r2SCAN+rVV10 run on Ni3PtTe8 in #12 finished: real part ε1 of the complex permittivity for 633 nm light = -12, imaginary relative permittivity (2nk) at 633 nm = 25
non-SCC DFTB (tight binding) run on alpha-cristobalite SiO2, +1% equibiaxial strain in (110) finished: strain energy per atom = 0.369 meV atom⁻¹, average in-plane normal stress (+ tensile, − compressive) = 0.449 GPa
HSE06 hybrid DFT run on ordered In0.5Al0.5S0.5Te0.5 in #6, +0.5% equibiaxial strain in (001) finished: calculated Eg^dir = 1.948 eV
r2SCAN meta-GGA run on UCoGe in #62 finished: modulus of the U atomic spin moment with SO coupling = 1.87 μ_B, modulus of the Co atomic spin moment with SO coupling = 1.33 μ_B, net spin moment with SOC = 1.03 μB per formula unit
r2SCAN+rVV10 with HSE06 band edges run on cubic Xe (110)/monoclinic GdTaO4 (11-1) heterojunction, lattice match 3 (remark: 4f levels left out) finished: VBO (Xe relative to GdTaO4) = 0.0694 eV, CBO (Xe relative to GdTaO4) = 1.44 eV
r2SCAN meta-GGA run on K2FeC4O4 in #70 finished: potassium 3p occupation number per atom = 6.0, centre of gravity of the occupied K 3p states with respect to the top of the valence band = -13.46 eV, iron 3d occupation number per atom = 6.9, centre of gravity of the occupied Fe 3d states with respect to the top of the valence band = -1.72 eV, carbon 2p occupation number per atom = 2.3, centre of gravity of the occupied C 2p states with respect to the top of the valence band = -5.13 eV
r2SCAN+rVV10 run on Cs3Br3F in #12 finished: calculated bandgap = 1.5 eV
r2SCAN with HSE06 band edges run on MgSO4·H2O in #15, interstitial oxygen (O_i), under the most favorable growth conditions for the defect finished: defect formation energy at the valence band maximum (q = +2) = 1.21 eV, defect formation energy at the valence band maximum (q = +1) = 1.93 eV, defect formation energy at the valence band maximum (q = 0) = 3.15 eV, defect formation energy at the valence band maximum (q = -1) = 6.84 eV, defect formation energy at the valence band maximum (q = -2) = 11.17 eV
r2SCAN meta-GGA run on Pd2AuGa4 in #12 finished: volume-specific absorption cross-section σ_abs/V of a small sphere in H₂O (400–700 nm) = 17 μm²/μm³, volume-specific absorption cross-section σ_abs/V of a small sphere in H₂O (700–1350 nm) = 4.6 μm²/μm³
r2SCAN+rVV10 with HSE06 band edges run on monolayer MoTe2/Y (0001) (remark: this method failed a lab check: a barrier's change between two contacts, against spectra) finished: electron injection barrier = 0.703 eV, hole injection barrier = 0.673 eV
r2SCAN+U run on Li6Ni3Fe5CrO15 in #2 finished: elastic shear modulus = 93 GPa, tensile modulus = 231 GPa
r2SCAN meta-GGA run on V2Rh5Pt5 in #12 finished: B0 = 274 GPa
PET-OMat-S (machine-learned potential) run on RuO2 in #136, (001) in-plane biaxial strain of -2.25%, no out-of-plane cell relaxation finished: strain energy per atom = 19.17 meV atom⁻¹, average in-plane normal stress (+ tensile, − compressive) = -13.65 GPa
LAK run on ordered HgS0.25Se0.5Te0.25 in #160 (remark: doubtful: it includes the strain energy of another functional's geometry) finished: ΔHf = 0.0 eV atom⁻¹
r2SCAN meta-GGA run on ScHfPt4Ga2 in #187 finished: magnitude of the Hf quadrupole coupling constant = 960 MHz, position of the highest-frequency peak in the hafnium NQR spectrum = 206 MHz, electric field gradient Vzz at Ga = 10.7 ×10²¹ V/m², quadrupole asymmetry parameter for gallium = 0.00, magnitude of the Ga quadrupole coupling constant = 44.3 MHz, position of the highest-frequency peak in the gallium NQR spectrum = 22.2 MHz
r2SCAN meta-GGA run on CuAuIn2S4 in Fmm2 finished: electric field gradient Vzz at Cu = 4.50 ×10²¹ V/m², quadrupole asymmetry parameter for copper = 0.49, magnitude of the Cu quadrupole coupling constant = 23.9 MHz, position of the highest-frequency peak in the copper NQR spectrum = 12.4 MHz, electric field gradient Vzz at In = -5.51 ×10²¹ V/m², quadrupole asymmetry parameter for indium = 0.76
r2SCAN meta-GGA run on CaO2 in C2/c finished: root-mean-square displacement of Ca along one axis at 298 K = 0.077 Å, root-mean-square displacement of O along one axis at 298 K = 0.086 Å
r2SCAN+U run on Mn2AlO6 in #162 finished: Mn 3d partial density of states at the Fermi level per eV per Mn atom = 0.33, Al 3p partial density of states at the Fermi level per eV per Al atom = 0.007, O 2p partial density of states at the Fermi level per eV per O atom = 0.89
HSE06 hybrid DFT run on CaAgGa4(110) surface in #12, film thickness 5.1 Å (remark: doubtful) finished: DOS near EF (about ±0.2 eV) = 0.317 states/eV per atom
r2SCAN+rVV10 run on amorphous In54Sn46 oxide (remark: a learned potential made the glass) finished: ε∞ = 4.39, static dielectric constant κ = 17.4
r2SCAN meta-GGA run on Suzuki phase Li6MgBr8 finished: electron effective mass m* = 0.36 mₑ
r2SCAN meta-GGA run on Pd6GaSb in #123 finished: DOS at the Fermi level = 0.26 per eV per atom
r2SCAN+SOC run on NbTe4 in #124, n-type carriers (remark: The undoped crystal's own electrons and holes change the coefficient by 10 μV/K or more up to 10²¹ per cm³ at 300 K, up to 10²¹ at 600 K and up to 10²¹ at 900 K, and the second set's often at heavier doping and lower temperature too. Those values hang on the overlap, and on giving electrons and holes the same relaxation time. r2SCAN can close a real gap. HSE06 gives these bands no gap) finished: max. power factor/τ (T = 300 K) = 0.83 ×10¹⁰ W/(m K² s), max. power factor/τ (T = 600 K) = 2.7 ×10¹⁰ W/(m K² s), max. power factor/τ (T = 900 K) = 3.9 ×10¹⁰ W/(m K² s)
r2SCAN+rVV10 run on AgIn2SbTe2 in I-4m2 finished: minimum swap energy ΔE_swap over pairs of unlike atoms = 0.47 eV